First-principles data

[GGA-PBEsol] NbCoNiAl in F-43m, -1% biaxial strain in the (001) plane: local orbital moment on the most magnetic species = 0.023 μ_B, E_strained − E_unstrained = 1.016 meV per atom, average in-plane stress (σxx + σyy)/2 (tensile > 0) = -1.126 GPa